## CsRbCu4V2S8 (Pm)
LC-ωPBE results
G_VRH: 11.98 GPa
polycrystalline Young's modulus (Hill): 30.63 GPa
highest Gamma-point phonon wavenumber of the calculated cell: 522.1 cm⁻¹
Poisson's ratio (Voigt–Reuss–Hill average): 0.278
speed of sound (longitudinal, polycrystalline): 3.263 km s⁻¹
transverse acoustic velocity vT in polycrystalline form: 1.810 km s⁻¹

## orthorhombic Sc3Te4 (Cmmm)
r²SCAN+rVV10 results
optical dielectric constant (real part, 633 nm): 10
imaginary part of the relative permittivity at 633 nm: 7.4